Calculated properties

At the PBEsol level, NiAg3 (Pmm2) shows a unit cell volume (Z = 1) of 60.47 Å³ and a volume per atom of 15.12 Å³.
According to r2SCAN+U, V2RuTi3NaO14 (#8) has a unit cell volume (Z = 2) of 485.9 Å³.
According to r2SCAN, HfCuO3 (#2) has a unit cell volume of 883.2 Å³ and a number of atoms in the cell of 80.
At the MACE-MPA-0 (machine-learned potential) level, Ti2HfN3 (#139) shows a unit cell volume (12 atoms) of 125.3 Å³.
At the rev-vdW-DF2 level, TiRu4Ge3 (I4/mmm) shows a unit cell volume of 226.3 Å³, a number of atoms in the cell of 16 and a volume per atom of 14.14 Å³.
At the PET-OMat-S+D3(BJ) (machine-learned potential) level, SiGe5N8 (#82) shows a unit cell volume (28 atoms) of 311.0 Å³.
At the r2SCAN level, InAl3Te4 (#221) shows a unit cell volume of 210.8 Å³ and a number of formula units Z of 1.
At the r2SCAN level, SrBaSi4 (#191) shows a unit cell volume (6 atoms) of 143.0 Å³.
According to r2SCAN+D3(BJ), Al2Ti6N (#225) has a unit cell volume (Z = 4) of 533.7 Å³ and a volume per atom of 14.83 Å³.
At the r2SCAN level, Ni9SiSb2 (#123) shows a unit cell volume of 142.2 Å³ and a number of formula units Z of 1.
At the PBEsol level, chalcopyrite AgGaSe2 (I-42d) shows a unit cell volume of 388.8 Å³ and a number of atoms in the cell of 16.
At the r2SCAN level, NiCo3 (#194) shows a unit cell volume of 84.80 Å³, a number of formula units Z of 2 and a volume per atom of 10.60 Å³.
At the r2SCAN+rVV10 level, BiCuSb2 (#143) shows a unit cell volume (64 atoms) of 1738 Å³.
According to r2SCAN+rVV10, Sn2SrAs2 (#164) has a unit cell volume of 145.7 Å³, a number of atoms in the cell of 5 and a volume per atom of 29.13 Å³.
According to r2SCAN+rVV10, cesium hexachloroprotactinate(IV) (#225) has a unit cell volume (Z = 4) of 1175 Å³.
At the r2SCAN+rVV10 level, CuWO3(NO3) (P-62m) shows a unit cell volume (Z = 2) of 222.8 Å³ and a volume per atom of 12.38 Å³.
At the r2SCAN level, WNbO4 (#119) shows a unit cell volume of 134.8 Å³, a number of formula units Z of 2 and a volume per atom of 11.24 Å³.
According to r2SCAN, Ti12O25 (#12) has a unit cell volume of 1715 Å³, a number of formula units Z of 4 and a volume per atom of 11.59 Å³.
At the r2SCAN level, Mg2Cd2TeSe3 (C2) shows a unit cell volume of 465.9 Å³, a number of formula units Z of 2 and a volume per atom of 29.12 Å³.
According to GFN1-xTB (tight binding), Ni3CoSi8 (#65) has a unit cell volume (24 atoms) of 349.0 Å³ and a volume per atom of 14.54 Å³.
According to LDA, YBiO2Se (Cmcm) has a unit cell volume (Z = 4) of 345.7 Å³ and a volume per atom of 17.28 Å³.
According to PBEsol, AlGaN2 (#8) has a unit cell volume of 262.1 Å³ and a number of formula units Z of 6.
At the r2SCAN level, RhGeAs (#31) shows a unit cell volume of 101.5 Å³ and a number of formula units Z of 2.
At the LDA level, HfZrO4 (Cmmm) shows a unit cell volume of 146.7 Å³ and a number of atoms in the cell of 12.
According to r2SCAN, TaSi (#63) has a unit cell volume (Z = 4) of 121.0 Å³ and a volume per atom of 15.12 Å³.
According to r2SCAN+rVV10, C6H5O4N2F (#14) has a unit cell volume of 671.0 Å³ and a number of formula units Z of 4.
According to r2SCAN, Ni20Si3B6 (#225) has a unit cell volume of 1101 Å³, a number of atoms in the cell of 116 and a volume per atom of 9.490 Å³.
At the PBEsol level, In2Sc3N5 (#139) shows a unit cell volume of 235.8 Å³ and a number of formula units Z of 2.
At the PBE level, LiNbO3-type zinc metagermanate shows a unit cell volume (hexagonal axes, 30 atoms) of 298.1 Å³.
According to r2SCAN, Mn2RbP2H (#12) has a unit cell volume of 464.9 Å³, a number of atoms in the cell of 24 and a volume per atom of 19.37 Å³.
According to PET-MAD-S 1.6+D3(BJ) (machine-learned potential), C7H6N4Te3 (#2) has a unit cell volume (Z = 2) of 594.4 Å³.
According to PBEsol, La2InCd (P4/mmm) has a unit cell volume (Z = 1) of 116.8 Å³.